DFT results

formula & symmetry & case & theory & remark & result \\
\hline
WTi$_2$O$_6$ & P$\bar{3}$1m, #162 & (10$\bar{1}$0) slab, 8.6-Å-thick slab & r2SCAN & - & surface energy γ 1.48 J m-2 \\
SrAlF$_5$ & P2$_1$/c, #14 & Sr self-interstitial, Δμ at the growth limit of lowest defect ΔH$_f$ & r²SCAN with HSE06 band edges & further charges may be stable & defect formation energy ΔH$_D$,q (q = +2, E$_F$ = E$_V$) -10.68 eV; defect formation energy ΔH$_D$,q (q = +1, E$_F$ = E$_V$) -2.29 eV; defect formation energy ΔH$_D$,q (q = 0, E$_F$ = E$_V$) 6.93 eV \\